Calculated properties

Li$_{2}$SrOsSi [No. 129] / DFT-r2SCAN / unit cell volume (Z = 2) 226.9 Å³ / volume per atom 22.69 Å³
RuCoNiSi$_{6}$ [No. 156] / DFT (LDA) / cell volume V 118.0 Å³ / number of atoms in the cell 9
Mg2Hg3Zn2Te7 [R3m] / DFT-r2SCAN / cell volume V (hexagonal axes, Z = 3) 1386 Å³
Sr$_{2}$TiSnO$_{6}$ [No. 225] / DFT-PBE / unit cell volume 523.2 Å³ / number of formula units Z 4 / volume per atom 13.08 Å³
Zn2Al2Se5 [P-3m1] / HSE06+D3 / conventional cell volume (Z = 1) 201.3 Å³
Ge$_{5}$C$_{3}$ [No. 156] / PET-OMAD-S (machine-learned potential) / cell volume 117.4 Å³ / number of formula units Z 1
MgZn$_{3}$O$_{4}$ [No. 8] / DFT-PBEsol / unit cell volume 189.7 Å³ / number of atoms in the cell 16
SrAs$_{2}$Se$_{2}$S$_{2}$ [No. 1] / PET-OMAD-S (machine-learned potential) / volume of the conventional unit cell 186.4 Å³ / number of formula units Z 1 / volume per atom 26.62 Å³
Gd10CoSn3 [P63/mmc] / PBE+U / unit cell volume 827.4 Å³ / number of formula units Z 2
SnTa2O6 [Pnma] / DFT-HSE06 / unit-cell volume 502.9 Å³ / number of atoms in the cell 36
CrAsTe [No. 198] / DFT-PBEsol / cell volume 246.9 Å³ / number of formula units Z 4
NaLi$_{2}$AcP$_{2}$ [No. 164] / DFT-PBEsol / conventional cell volume 118.6 Å³ / number of formula units Z 1
Sr$_{2}$PdPt [No. 160] / PET-MAD-S 1.6 (machine-learned potential) / conventional cell volume (hexagonal axes, Z = 3) 407.0 Å³
Ga3Al2AsSb4 [Imm2] / DFT-HSE06 / unit-cell volume 556.0 Å³ / number of atoms in the cell 20
Sr$_{2}$Zn$_{4}$Ga$_{3}$Sn [No. 115] / PET-OMat-S (machine-learned potential) / unit cell volume 219.9 Å³ / number of atoms in the cell 10 / volume per atom 21.99 Å³
Gd4BC2Br3 [P21/m] / DFT-r2SCAN / unit cell volume (Z = 2) 428.4 Å³
Zn$_{12}$As$_{7}$Te$_{2}$ [No. 12] / DFT-PBEsol / cell volume (42 atoms) 900.5 Å³
Sr$_{2}$BC$_{2}$N$_{2}$(CN) [No. 8] / DFT-HSE06 / unit-cell volume 306.7 Å³ / number of formula units Z 2
copper aluminum telluride [No. 166] / MACE-MPA-0 (machine-learned potential) / unit cell volume (hexagonal axes, 12 atoms) 272.9 Å³ / volume per atom 22.74 Å³
wurtzite AlP [P63mc] / PBE+D3 / conventional cell volume (Z = 2) 82.19 Å³ / volume per atom 20.55 Å³
Ga$_{3}$Al$_{2}$As$_{4}$Sb [No. 160] / TM (remark: doubtful: the cell isn't fully relaxed) / unit cell volume (hexagonal axes) 710.2 Å³ / number of formula units Z 3
Sc$_{3}$ZrSn$_{2}$ [No. 115] / DFT-PBEsol / unit-cell volume 137.5 Å³ / number of formula units Z 1
Mg2BeO3 [Cc] / r2SCAN+D3(BJ)-ATM / cell volume V 236.8 Å³ / number of atoms in the cell 24
TaNiSi [No. 216] / DFT (LDA) / unit cell volume 172.6 Å³ / number of atoms in the cell 12
Hf$_{3}$Mn$_{2}$Al [No. 123] / DFT-r2SCAN / volume of the conventional unit cell 99.96 Å³ / number of atoms in the cell 6
silicon dioxide [No. 141] / PET-OMAD-S (machine-learned potential) / conventional cell volume (Z = 4) 103.5 Å³ / volume per atom 8.626 Å³
Ba$_{2}$Pb$_{2}$SbSe$_{2}$Br [No. 139] / DFT-HSE06 / volume of the conventional unit cell (Z = 2) 575.7 Å³
BaPbI [No. 166] / MACE-MPA-0+D3(BJ) (machine-learned potential) / unit cell volume (hexagonal axes, 18 atoms) 765.9 Å³
Sc$_{6}$Al$_{2}$O [No. 225] / DFT-r2SCAN / unit-cell volume (Z = 4) 688.7 Å³ / volume per atom 19.13 Å³
HgCd$_{4}$STe$_{4}$ [No. 160] / DFT-HSE06 / cell volume (hexagonal axes) 997.7 Å³ / number of formula units Z 3
lithium aluminide [No. 194] / DFT-PBE / volume of the conventional unit cell (8 atoms) 132.3 Å³
Rb2NaOsO6 [Cc] / DFT-r2SCAN / cell volume V 616.4 Å³ / number of formula units Z 4 / volume per atom 15.41 Å³